First-principles data

When monoclinic ZrTi2Ni4As4 (Pm) is calculated with r²SCAN (remark: metallic, and in good metals electrons carry most of the heat), the bulk modulus divided by modulus of rigidity is 2.02, the longitudinal sound velocity is 5.82 km/s, the transverse elastic wave velocity vt is 3.18 km/s, the average acoustic velocity is 3.54 km/s, the θD is 428 K and the κL,min is 1.1 W/(m K).
We ran HSE12s on orthorhombic Mn2B3 (Cmcm) ((001)-layered antiferromagnetic order) and found that its theoretical VBM–CBM gap is 0.00 eV.
We ran PET-MAD-S 1.6 (machine-learned potential) on monoclinic InGaAl2Sb2As2 (Cm) (+1.2% [010] uniaxial strain) and found that its lowest optical phonon frequency at Γ (imaginary shown as negative) is 40.80 cm-1.
We ran r²SCAN on tetragonal Ca2IrAgC (P4/mmm) and found that its Re(ε) at 633 nm is -0.81 and its ε2 at 633 nm is 6.1.
When monoclinic Li4Mo3O8 (C2) is calculated with r2SCAN+U, the crystallographic density Dx is 4.55 g/cm3 and the decomposition energy ΔEd (compound minus competing phases) is 68 meV atom⁻¹.
We ran r²SCAN on Sc4NiCu2Ag (R-3m) (remark: metallic, and in good metals electrons carry most of the heat) and found that its bulk modulus divided by modulus of rigidity is 2.57, its longitudinal sound velocity is 5.14 km/s, its transverse elastic wave velocity vt is 2.60 km/s, its average acoustic velocity is 2.92 km/s, its θD is 335 K and its κL,min is 0.86 W/(m K).
When monoclinic F (C2/m) is calculated with HSE06+D3 (remark: without LO-TO splitting), the ω_max(Γ) is 1099 cm-1.
We ran r2SCAN with HSE06 band edges on In on Sn's site in half-Heusler ScAuSn (F-43m) (in the growth that favours it most) (remark: Its formation energy is below zero at every Fermi level, so either the crystal takes up this defect in bulk, or a competing phase that would limit it isn't listed) and found that its E_form at the VBM (q = 0) is -0.12 eV and its E_form at the VBM (q = -1) is -0.09 eV.
When orthorhombic SrNb8O14 (Pbam) is calculated with HSE06, the theoretical VBM–CBM gap is 0.93 eV.
We ran r2SCAN+rVV10 on trigonal Ni2PdTe6 (P-31m) and found that its Drude plasma frequency is 4.24 eV, its root-mean-square Fermi velocity is 5.67 ×10⁵ m/s, its ρλ is 17.1 ×10⁻¹⁶ Ω m², its minimum plasma frequency is 4.23 eV, its maximum plasma frequency is 4.26 eV and its best-axis ρλ is 16.4 ×10⁻¹⁶ Ω m².
When tetragonal K2NaScF6 (I4/m) is calculated with r²SCAN, the K 3p electron count per atom (filled states) is 6.0, the occupied K 3p band center relative to the valence band maximum is -9.38 eV, the Sc 3d electron count per atom (filled states) is 1.1, the occupied Sc 3d band center relative to the valence band maximum is -1.57 eV, the F 2p electron count per atom (filled states) is 5.7 and the occupied F 2p band center relative to the valence band maximum is -0.88 eV.
We ran r²SCAN on the (001) surface of BaNi3Ga2 (P-1) (13.9 Å film) and found that its vacuum work function is 3.05 eV.
We ran r2SCAN+rVV10 on YAgTeS (P3m1) and found that its theoretical minimum vertical gap between the valence and conduction bands is 2.24 eV.
We ran r²SCAN on orthorhombic CaBi2SiO6 (Pna2_1) and found that its V/N is 14.4 Å3/atom.
When Co2UN2 (P21/c) is calculated with r²SCAN, the crystallographic density Dx is 10.93 g/cm3, the decomposition energy ΔEd (compound minus competing phases) is 58 meV atom⁻¹, the atomisation energy per atom is 5.78 eV per atom and the N(EF) is 0.53 per eV per atom.
When ThPtAl (P-62m) is calculated with r²SCAN, the spectral reflectance R(λ) at 450 nm is 51 %, the spectral reflectance R(λ) at 550 nm is 56 %, the spectral reflectance R(λ) at 633 nm is 56 % and the spectral reflectance R(λ) at 650 nm is 58 %.
We ran r²SCAN on tetragonal La2MgGa4Al3 (P-4m2) and found that its bulk modulus K is 70 GPa.
When CaAgZnF6 (P42nm) is calculated with HSE06, the theoretical VBM–CBM gap is 2.48 eV.
We ran r2SCAN+U+rVV10 shifted to the HSE06 gap on rhombohedral Fr4MnSb2Cl12 (R-3m) and found that its refractive index n (λ → ∞) is 1.91, its high-frequency dielectric constant ε∞ is 3.65, its refractive index at 589 nm is 1.98, its optical birefringence (λ → ∞) is 0.010, its optical birefringence at 589 nm is 0.015 and its Abbe value is 18.
We ran r²SCAN on Sc5Mg4Zn (P4/mmm) and found that its magnetization is 0.017 T and its DOS spin polarization at EF is 8 %.
When hexagonal Sc4SeS3 (P6_3/mmc) is calculated with r²SCAN, the T_lum (film thickness 10 nm) is 69 %, the spectral extent of optical hyperbolicity is 0.00 eV and the mean imaginary dielectric constant ε₂ due to interband transitions at wavelengths of 800 to 2500 nm is 33.
We ran r²SCAN on orthorhombic Pd6PtGe (Cmmm) and found that its Pd 4d electron count per atom (filled states) is 9.3, its band center ε_4d − EF of occupied Pd states is -2.78 eV, its Pt 5d electron count per atom (filled states) is 9.0, its band center ε_5d − EF of occupied Pt states is -2.84 eV, its Ge 4s electron count per atom (filled states) is 1.4 and its band center ε_4s − EF of occupied Ge states is -9.29 eV.
When SrZnGaGe2 (I-4m2) is calculated with r²SCAN, the size of the Zn NMR quadrupolar coupling CQ is 2.94 MHz, the highest-frequency Zn NQR line is 0.881 MHz, the main component Vzz of the EFG tensor at Ga is -5.58 ×10²¹ V/m², the EFG asymmetry (Ga) is 0.00, the size of the Ga NMR quadrupolar coupling CQ is 23.1 MHz and the highest-frequency Ga NQR line is 11.5 MHz.
We ran r²SCAN on tetragonal FeSnOS (P4/nmm) (remark: has imaginary modes) and found that its phonon ω_min (imaginary modes negative) is -36 cm-1 and its upper limit of the phonon spectrum is 523 cm-1.
We ran r²SCAN on tetragonal TiNi2Pt9 (P4/mmm) and found that its net magnetic moment μ is 0.00 μ_B/atom.
When monoclinic LaAgW2O8 (C2/m) is calculated with r²SCAN, the conduction-band effective mass is 1.90 m_e.
We ran GGA-PBEsol on weberite-type La3NbO7 (Pnma) (ε_biax = +1.2% in the (100) plane) and found that its E_strained − E_unstrained is 2.614 meV atom⁻¹ and its mean in-plane normal stress in the tension-positive convention is 2.344 GPa.
When Mg3IrPt2 (P4/mmm) is calculated with r²SCAN, the DOS at the Fermi level (SOC included) is 0.30 per eV per atom and the cohesive energy with SOC is 4.31 eV per atom.
When trigonal Pt3TeSSe4 (P3m1) is calculated with r2SCAN+D3(BJ), the V/N is 21.2 Å3/atom.
When monoclinic BaMgVF7 (P2_1/c) is calculated with r2SCAN+U, the E above hull is 8 meV atom⁻¹ and the crystallographic density Dx is 4.39 g/cm3.
We ran r²SCAN on monoclinic Sr2CeBiO6 (P2_1/c) and found that its enthalpy of formation is -2.68 eV per atom.
We ran r²SCAN on trigonal Nb3WFe8 (P3m1) and found that its Drude plasma frequency is 2.51 eV, its root-mean-square Fermi velocity is 2.04 ×10⁵ m/s, its ρλ is 17.6 ×10⁻¹⁶ Ω m², its minimum plasma frequency is 2.17 eV, its maximum plasma frequency is 2.67 eV and its best-axis ρλ is 15.7 ×10⁻¹⁶ Ω m².